First-principles data

PdSiSe₃ [#12] (at a temperature of 600 K) was studied in r2SCAN+rVV10, where its a-axis κph within one 100 nm crystallite equals 0.39 W/m-K, its lattice thermal conductivity along the b axis within a single 100 nm grain equals 8.4 W/m-K and its single-grain lattice thermal conductivity κl (c axis, 100 nm grain) equals 0.48 W/m-K.
MoSi₂ [#66] was studied in r²SCAN, where its net magnetization equals 0.0 Bohr magnetons per atom.
RbPtNpS3 [Cmcm] was studied in r2SCAN+rVV10, where its Pt-site μ_spin magnitude (incl. SOC) equals 0.18 μB and its Np-site μ_spin magnitude (incl. SOC) equals 2.75 μB.
Within r²SCAN, Zr₂InB₂ [#65] is found to have a shortest B–B bond length of 1.71 Å, a shortest Zr–B distance of 2.44 Å and a shortest In–In bond length of 3.14 Å.
Within r²SCAN, AuAgBr₅ [#12] (remark: doubtful: the cells may differ in a second way, such as a distortion that only some of them made, so their differences needn't come from the stated change) is found to have a density of states within about 0.2 eV of the Fermi energy of 0.288 states/eV per atom.
Within r²SCAN, Fe4RhAu [F-43m] is found to have a magnetization of 1.78 T and a degree of spin polarisation at the Fermi energy of -53 %.
Within r2SCAN+rVV10, Fm-3m Mg2Si(110) on R3c BiFeO3(11-20) is found to have a work of separation of 2.08 J m-2, a minimum distance across the interface d_min of 1.69 Å and an interface dipole Δ of -0.74 eV.
Within r²SCAN, the Te 3d XPS peak of chalcopyrite AgAlTe₂ (reference: NiTe2, in space group 164) is found to have a binding energy with respect to the top of the valence band of 572.52 eV, a core-level shift (CLS) of -0.10 eV, an initial-state contribution to the core-level shift of -1.16 eV and a BE shift due to core-hole screening of 1.06 eV.
a LiSnSbSe₃(101̄2) slab [#156] was studied in r2SCAN+rVV10, where its surface energy equals 0.3 J m-2.
A neutral O-site vacancy (v(O)) in La₂TiVO₆ [#14] was studied in r²SCAN, where its change in total cell magnetization due to one vacancy equals 0.21 μB.
Ca₄PdAu [#123] was studied in r²SCAN, where its electric field gradient (EFG) Vzz at calcium nuclei equals -0.16 ×10²¹ V/m², its quadrupole asymmetry parameter for calcium equals 0.99, its unsigned quadrupole coupling constant (QCC) of Ca equals 0.159 MHz, its highest nuclear quadrupole resonance frequency of calcium equals 0.031 MHz, its electric field gradient (EFG) Vzz at palladium nuclei equals 0.36 ×10²¹ V/m² and its quadrupole asymmetry parameter for palladium equals 0.00.
Within r2SCAN0, Cd₂AlBiO₆ [#146] (constrained to the Mg₂AlBiO₆ lattice) is found to have a computed band gap Eg of 3.7 eV.
Pd₆AgSb [#123] was studied in r²SCAN, where its palladium 4d density of states at the Fermi energy per eV per palladium atom equals 0.72, its silver 4d density of states at the Fermi energy per eV per silver atom equals 0.13, its antimony 5s density of states at the Fermi energy per eV per antimony atom equals 0.15 and its antimony 5p density of states at the Fermi energy per eV per antimony atom equals 0.24.
C₄H₄BaO₆ [#19] was studied in r2SCAN+rVV10, where its elastic stiffness constant C11 equals 93.8 GPa, its elastic stiffness constant C12 equals 39.4 GPa, its elastic stiffness constant C13 equals 33.0 GPa, its elastic stiffness constant C22 equals 65.2 GPa, its elastic stiffness constant C23 equals 30.7 GPa and its elastic stiffness constant C33 equals 49.5 GPa.
A neutral Ru vacancy (next to 2 Al and 6 Ti) in Ti2Ru3RhAl2 [Pmm2] (32-atom cell, from the pure elements) was studied in r2SCAN-L (remark: doubtful: it includes the strain energy of another functional's geometry), where its ΔEf equals 2.5 eV.
Within r²SCAN, Ca4N2S [Cmcm] (at 300 K) is found to have a median mean free path of heat-carrying phonons of 14 nm, a median speed of heat-carrying phonons of 3.3 km/s and a median relaxation time of heat-carrying phonons of 4.1 ps.